When BaBi2O6 (P-31m) (at T = 300 K) is calculated with r²SCAN, the frequency below which heat is carried in 100 nm grains (50%) is 57 cm-1 and the frequency below which heat is carried in 100 nm grains (90%) is 216 cm-1. We ran r²SCAN on Co2PtPd8 (C2/m) (on the lattice of Co2PtNi8) and found that its magnetic moment is 0.60 μB per atom. We ran r²SCAN on the (211) face of PdPb2 (I4/mcm) (top layer Pd, then Pb) and found that its surface energy is 0.48 J/m². We ran r²SCAN on the (10-11) face of Sr4S3 (R-3m) (7.3 Å slab) and found that its mean distance to the nearest neighbour is 2.806 Å, its distance between the film's outermost nuclei is 6.568 Å and its shortest distance between two atoms is 2.709 Å. We ran r2SCAN+U on CuFe2O4 (P4122) and found that its electrons per atom (filled shells, Cu 3d) is 9.2, its band centre from the valence band top (filled shells, Cu 3d) is -3.56 eV, its electrons per atom (filled shells, Fe 3d) is 5.7, its band centre from the valence band top (filled shells, Fe 3d) is -5.82 eV, its electrons per atom (filled shells, O 2p) is 5.2 and its band centre from the valence band top (filled shells, O 2p) is -3.39 eV. We ran HSE on CuAuAl2S4 (I-42m) and found that its formation energy is -0.82 eV per atom. When Ag2MnGeTe4 (I-42m) is calculated with r2SCAN+rVV10, the electron mass (in the ab plane) is 0.17 m_e and the electron mass (along c) is 0.21 m_e. We ran r2SCAN+rVV10 on MgBr2 (0001)/Ca2AsI (0001) and found that its work of separation is 0.104 J/m², its shortest distance across is 3.69 Å and its interface dipole is 0.0437 eV. When VInSbF6 (P3) is calculated with TASK, the largest spin moment on one atom is 2.777 μB. We ran rVV10 on a 2D slab of HfZrSnSe6 (R3) (1-layer) and found that its cleavage energy is 0.37 J/m². When Zr4RhZn (I422) is calculated with r²SCAN, the mean Bader basin volume (Zr) is 19.0 Å³, the mean Bader basin volume (Rh) is 23.4 Å³ and the mean Bader basin volume (Zn) is 18.9 Å³. We ran r²SCAN on the 119Sn Mössbauer spectrum of Sr2ZnSn2 (C2/m) and found that its mean isomer shift against CaSnO3 or SnO2 is 1.94 mm/s.